Calculated properties

Task: estimate the r2SCAN+rVV10 result for Cmce KO(110) on P63/mmc BN(0001).
Answer: interfacial work of separation 0.363 J m⁻², shortest film–substrate distance 1.60 Å and interface dipole potential step ΔV -1.91 eV

Task: estimate the HSE06 with r2SCAN's spin-orbit shift result for a vertical phosphorene/CdI2 heterostructure of monolayers.
Answer: computed Eg(CdI2) 3.116 eV and computed Eg(phosphorene) 1.554 eV

Task: estimate the DFT-HSE06 result for IrPtNi2Al4 [R-3m].
Answer: E_f -0.9 eV atom⁻¹

Task: estimate the r2SCAN+rVV10 result for CaLa5P6 [C2/m].
Answer: shortest La–P distance 2.99 Å and shortest Ca–P distance 3.03 Å

Task: estimate the r2SCAN+rVV10 result for nickel(II) sulfide (NiS) [R-3m].
Answer: softest optical mode frequency at q = 0 (negative if unstable) 147.7 cm⁻¹

Task: estimate the AMSET without the carriers' screening of phonons (r2SCAN's bands fitted to HSE06's, with spin-orbit coupling) result for ZnGaSbTe [Pmc2_1] (temperature: 600, bands: hse06, carriers: electrons, doping: 19).
Answer: electron POP scattering rate at 600 K (undoped crystal) 33.0 per ps and n-type Seebeck coefficient S (10¹⁹ cm⁻³, 600 K, AMSET) -260 uV/K

Task: estimate the r2SCAN+rVV10 result for hexagonal MoS2(0001) with a rhombohedral Ti5Al2C3(0001) overlayer.
Answer: shortest film–substrate distance 2.49 Å and interface dipole potential step ΔV -0.19 eV

Q: What does r2SCAN + spin-orbit coupling give for VCoNiZn [P4mm]?
A: The spin-only saturation magnetization μ₀M_s is 0.52 T.

Q: What does DFT-PBEsol give for In3Ga3AlSb7 [Cm]?
A: The computed energy gap between occupied and unoccupied states is 0.000 eV.

Q: What does DFT-r2SCAN give for BaPt(SO4)2 [C2/m]?
A: The E_f is -1.7 eV atom⁻¹.

Task: estimate the r2SCAN+rVV10 with HSE06 band edges result for Ba on Sn's site in BaAg2SnSe4 [I222] (in the growth that favours it most) (remark: further charges may be stable).
Answer: formation energy E_f of the defect with charge 0 for a Fermi level at the top of the valence band 2.38 eV, formation energy E_f of the defect with charge -1 for a Fermi level at the top of the valence band 2.41 eV and formation energy E_f of the defect with charge -2 for a Fermi level at the top of the valence band 2.54 eV

Q: What does DFT-r2SCAN give for ErCd3 [Cmcm]?
A: The intraband plasma frequency is 4.83 eV, the RMS Fermi velocity is 7.05 ×10⁵ m/s, the ρλ is 15.8 ×10⁻¹⁶ Ω m², the minimum plasma frequency is 3.97 eV, the maximum Drude plasma frequency is 5.57 eV and the resistivity scaling figure of merit ρλ for the best axis is 11.5 ×10⁻¹⁶ Ω m².